| formula | symmetry | theory | remark | result |
|---|---|---|---|---|
| orthorhombic FeCoNi | Amm2 | PBEsol | - | volume of the unit cell (12 atoms) 127.7 Å³ |
| LaAgGa2Al | I-4m2 | SG4 | - | volume of the unit cell (10 atoms) 198.6 Å³ |
| tetragonal VCu<sub>6</sub>In | P4/mmm | MACE-MPA-0 (machine-learned potential) | not the ground state | volume of the unit cell (Z = 1) 108.2 Å³; volume per atom 13.52 Å³ |
| YRu2Si2 | I4/mmm | PBEsol | - | volume of the unit cell 162.6 Å³; number of atoms in the cell 10 |
| tetragonal KCuGaBO<sub>4</sub> | I-4 | HSE06 | - | volume of the unit cell 174.5 Å³; number of atoms in the cell 16; volume per atom 10.91 Å³ |
| cubic Cs<sub>3</sub>AuF<sub>4</sub> | Pm-3m | r2SCAN | - | volume of the unit cell 193.7 Å³; number of formula units Z 1 |
| tetragonal Na<sub>3</sub>MoO<sub>4</sub>Cl | P4/nmm | HSE06 | - | volume of the unit cell (Z = 2) 302.2 Å³; volume per atom 16.79 Å³ |
| rhombohedral CoCrO<sub>3</sub> | R-3 | r²SCAN+U | - | volume of the unit cell (hexagonal axes) 273.3 Å³; number of atoms in the cell 30 |
| trigonal RhPt<sub>2</sub>Bi<sub>3</sub> | P3m1 | r²SCAN+D4 | - | volume of the unit cell 139.6 Å³; number of atoms in the cell 6; volume per atom 23.26 Å³ |
| LaOs4Sb12 | Im-3 | PET-OMAD-S (machine-learned potential) | - | volume of the unit cell (Z = 2) 805.4 Å³ |
| rhombohedral PbLa<sub>2</sub>TiO<sub>6</sub> | R-3 | PBE | - | volume of the unit cell (hexagonal axes) 461.9 Å³; number of formula units Z 3; volume per atom 15.40 Å³ |
| triclinic Ag<sub>2</sub>CdGeTe<sub>3</sub>S | P1 | r2SCAN | - | volume of the unit cell 237.6 Å³; number of formula units Z 1 |
| tetragonal MnFePtCo | P4mm | MACE-MPA-0 (machine-learned potential) | - | volume of the unit cell 52.98 Å³; number of atoms in the cell 4; volume per atom 13.25 Å³ |
| Ruddlesden-Popper Sr<sub>3</sub>Mn<sub>2</sub>O<sub>7</sub> | - | PBE+U | - | volume of the unit cell (Z = 2) 300.7 Å³ |
| monoclinic BaNaAuF<sub>6</sub> | C2 | HSE06 | - | volume of the unit cell 322.4 Å³; number of atoms in the cell 18; volume per atom 17.91 Å³ |
| Ti2Zn2In | P4/m | r²SCAN+rVV10 | - | volume of the unit cell (Z = 2) 164.5 Å³ |
| InSb2O4Br | P4/mmm | vdW-DF | - | volume of the unit cell 140.9 Å³; number of formula units Z 1; volume per atom 17.61 Å³ |
| orthorhombic LiNb<sub>3</sub>O<sub>6</sub> | Immm | r2SCAN | - | volume of the unit cell 466.4 Å³; number of formula units Z 4; volume per atom 11.66 Å³ |
| SrAu2SiSe4 | I222 | r²SCAN+rVV10 | - | volume of the unit cell (16 atoms) 414.4 Å³ |
| trigonal HfZrSnS<sub>6</sub> | P3m1 | PET-OMat-S+D3(BJ) (machine-learned potential) | - | volume of the unit cell 197.8 Å³; number of atoms in the cell 9 |
| rhombohedral Ti<sub>3</sub>VO<sub>6</sub> | R3 | PBEsol | - | volume of the unit cell (hexagonal axes, 30 atoms) 301.7 Å³; volume per atom 10.06 Å³ |
| tetragonal TiCu<sub>2</sub>Al | P4mm | PET-OMat-S (machine-learned potential) | - | volume of the unit cell 55.47 Å³; number of formula units Z 1 |
| hexagonal CaLaAs<sub>2</sub> | P6<sub>3</sub>/mmc | r2SCAN | - | volume of the unit cell 452.5 Å³; number of formula units Z 4 |
| Pd2AgAuZn | Cmcm | HSEsol | - | volume of the unit cell 301.8 Å³; number of formula units Z 4; volume per atom 15.09 Å³ |